Calculated properties

SnGeO₃ (R3̄) | r²SCAN | effective mass of holes in the a–b plane 1.2 mₑ | c-axis hole effective mass 1.7 mₑ
Sr₆Se₅S (C2/m) | r2SCAN+rVV10 | m_h* along b 0.83 mₑ | hole effective mass at 4° from the normal to the bc plane 0.84 mₑ | hole eff. mass (4° from c) 0.85 mₑ
K₄N₂Br₃ (C2/c) | r2SCAN+rVV10 | hole effective mass at 7° from the a axis 42 mₑ
Rb3SnBr6 (R-3) | r2SCAN+rVV10 | effective mass of holes in the a–b plane 7.8 mₑ | c-axis hole effective mass 7.5 mₑ